Simulation summary

Cs2Cu2TiSe4 [P42/mcm] / r2SCAN+rVV10 / cell volume (18 atoms): 483.3 Å³
AgBiO<sub>2</sub> [C2/m] / PET-OMat-S (machine-learned potential) / cell volume (Z = 4): 303.5 Å³
CuInTe2 [I-42d] / SCAN / cell volume (Z = 4): 477.4 Å³ / volume per atom: 29.84 Å³
AgErS<sub>2</sub> [I4<sub>1</sub>md] / PET-OMat-S (machine-learned potential) / cell volume: 349.4 Å³ / number of atoms in the cell: 16
Cs2HgSnTe4 [I-42m] / r2SCAN+rVV10 / cell volume (16 atoms): 620.5 Å³ / volume per atom: 38.78 Å³
Se [Pm-3m] / PET-MAD-S 1.6 (machine-learned potential) / cell volume (1 atom): 22.35 Å³
Cl<sub>3</sub>I<sub>3</sub>PbTi [P3] / PET-OMat-S+D3(BJ) (machine-learned potential) / cell volume (Z = 1): 275.7 Å³
KSbSn [P6<sub>3</sub>mc] / PET-MAD-S 1.6 (machine-learned potential) / cell volume: 219.2 Å³ / number of formula units Z: 2 / volume per atom: 36.54 Å³